rhombohedral SrCa<sub>8</sub>Sb<sub>6</sub> in R-3 by r2SCAN+rVV10 -> formation energy -1.20 eV/atom
BaPt3Si in P4mm by DFT-r2SCAN (remark: metallic, and in good metals electrons carry most of the heat) -> Wiedemann–Franz electronic thermal conductivity at 300 K 52 W m-1 K-1, ratio of bulk modulus to shear modulus 2.63, v<sub>l</sub> 3.88 km/s, shear sound velocity 1.95 km/s, average sound velocity 2.19 km/s, Debye temperature (Θ<sub>D</sub>) 241 K, lower limit of lattice thermal conductivity 0.59 W m-1 K-1
Lu2O2Te in Amm2 by DFT-PBEsol -> G 28 GPa, elastic modulus (E) 75 GPa
triclinic GeV<sub>2</sub>O<sub>6</sub> in P-1 by r2SCAN+U (remark: without LO-TO splitting) -> highest optical phonon frequency at Γ 843 cm^-1